Calculated properties

compound  symmetry  functional  calculated E_g [eV]  observed
CaCl2  I4/m  HSE06  7.14  CaCl2 (Pnnm): band gap = 10.5 eV (single crystal, XPS and quantum yield)
Rb2TlNbSe4  I-42m  HSE06  2.48  -